{"formula": "GeSi7", "sg": "C2/m", "xc": "DFT (PBEsol)", "unit cell volume [Å³]": 654.1, "number of formula units Z": 4, "volume per atom [Å³]": 20.44}
{"formula": "Ni3Zn3Ga", "sg": "No. 166", "xc": "HSE06 hybrid DFT", "cell volume V (hexagonal axes) [Å³]": 277.0, "number of formula units Z": 3}
{"formula": "BaAl4", "sg": "No. 139", "xc": "r2SCAN meta-GGA", "volume of the conventional unit cell [Å³]": 236.4, "number of formula units Z": 2, "volume per atom [Å³]": 23.64}
{"formula": "Cd2SeTe", "sg": "No. 3", "xc": "DFT (PBEsol)", "cell volume V [Å³]": 327.9, "number of formula units Z": 3}
{"formula": "ZrNbMn4", "sg": "No. 164", "xc": "HSE06 hybrid DFT", "remark": "doubtful: the cells may be in different spin or electronic states, so their differences needn't come from the stated change", "cell volume V (12 atoms) [Å³]": 206.8}
{"formula": "Tl4BaS3", "sg": "No. 166", "xc": "r2SCAN+rVV10", "unit cell volume (hexagonal axes) [Å³]": 731.8, "number of atoms in the cell": 24}
{"formula": "YNi2Zn4", "sg": "I4/mmm", "xc": "r2SCAN+rVV10", "unit cell volume (14 atoms) [Å³]": 200.0}
{"formula": "TaW2CN2", "sg": "No. 38", "xc": "DFT (PBEsol)", "unit cell volume [Å³]": 124.6, "number of formula units Z": 2}
{"formula": "Zr4Cu4SiGe3As4", "sg": "No. 121", "xc": "DFT (PBEsol)", "volume of the conventional unit cell [Å³]": 515.3, "number of formula units Z": 2}
{"formula": "CsLaAlAsTe2", "sg": "No. 63", "xc": "DFT (PBE)", "unit-cell volume (Z = 4) [Å³]": 891.8, "volume per atom [Å³]": 37.16}
{"formula": "Y2PbO", "sg": "No. 129", "xc": "r2SCAN meta-GGA", "unit-cell volume (8 atoms) [Å³]": 179.4, "volume per atom [Å³]": 22.42}
{"formula": "Al4CN2O", "sg": "No. 121", "xc": "SCAN", "unit cell volume (16 atoms) [Å³]": 171.7}
{"formula": "LuTi2Ga4", "sg": "No. 139", "xc": "r2SCAN meta-GGA", "cell volume V [Å³]": 241.2, "number of formula units Z": 2}
{"formula": "Sc6AsS4", "sg": "No. 63", "xc": "r2SCAN meta-GGA", "cell volume [Å³]": 816.2, "number of formula units Z": 4, "volume per atom [Å³]": 18.55}
{"formula": "CuZnS2O8", "sg": "No. 12", "xc": "r2SCAN meta-GGA", "volume of the unit cell [Å³]": 266.8, "number of atoms in the cell": 24}
{"formula": "Sc2RuZn3", "sg": "No. 166", "xc": "r2SCAN meta-GGA", "cell volume (hexagonal axes, Z = 3) [Å³]": 291.2}
{"formula": "BeGa2SiN4", "sg": "No. 82", "xc": "r2SCAN meta-GGA", "unit cell volume (16 atoms) [Å³]": 155.8}
{"formula": "Rb2LiNF6", "sg": "No. 225", "xc": "DFT-LDA", "unit-cell volume [Å³]": 478.8, "number of atoms in the cell": 40}
{"formula": "Sc3Rh4Cu", "sg": "No. 166", "xc": "PET-OMat-S (machine-learned potential)", "cell volume V (hexagonal axes, Z = 3) [Å³]": 379.4, "volume per atom [Å³]": 15.81}
{"formula": "CaMgRh2Ge2", "sg": "No. 164", "xc": "AM05", "volume of the unit cell [Å³]": 106.7, "number of atoms in the cell": 6}
{"formula": "LiSrSb", "sg": "No. 129", "xc": "HSE06 hybrid DFT", "unit cell volume [Å³]": 166.2, "number of formula units Z": 2, "volume per atom [Å³]": 27.70}
{"formula": "Nb2CN", "sg": "No. 129", "xc": "PET-OMAD-S (machine-learned potential)", "unit cell volume (8 atoms) [Å³]": 86.47, "volume per atom [Å³]": 10.81}
{"formula": "Y3Ni2Si4", "sg": "No. 12", "xc": "r2SCAN meta-GGA", "cell volume [Å³]": 331.0, "number of atoms in the cell": 18, "volume per atom [Å³]": 18.39}
{"formula": "HeAl2F6", "sg": "No. 227", "xc": "r2SCAN meta-GGA", "unit cell volume [Å³]": 894.2, "number of formula units Z": 8}
{"formula": "SrAu2ZnSn", "sg": "No. 119", "xc": "DFT-LDA", "unit cell volume [Å³]": 218.4, "number of formula units Z": 2, "volume per atom [Å³]": 21.84}
{"formula": "Sr4RhNbO8", "sg": "No. 65", "xc": "r2SCAN meta-GGA", "cell volume V [Å³]": 393.4, "number of atoms in the cell": 28}
{"formula": "MoNi3", "sg": "No. 194", "xc": "r2SCAN meta-GGA", "volume of the conventional unit cell (Z = 2) [Å³]": 92.66, "volume per atom [Å³]": 11.58}
{"formula": "AuIrF8", "sg": "No. 113", "xc": "DFT (PBE)", "unit-cell volume (Z = 2) [Å³]": 407.6}
{"formula": "sulphur", "sg": "No. 67", "xc": "r2SCAN+D3(BJ)", "unit cell volume (8 atoms) [Å³]": 193.9, "volume per atom [Å³]": 24.24}
{"formula": "Sn2GeSe3", "sg": "No. 156", "xc": "PET-OMAD-S (machine-learned potential)", "cell volume V [Å³]": 147.9, "number of formula units Z": 1, "volume per atom [Å³]": 24.65}
{"formula": "ZnCdTe2", "sg": "No. 31", "xc": "SOGGA11", "volume of the conventional unit cell [Å³]": 289.6, "number of atoms in the cell": 8}
{"formula": "TaV2", "sg": "No. 139", "xc": "SCAN+rVV10", "cell volume V [Å³]": 87.57, "number of atoms in the cell": 6}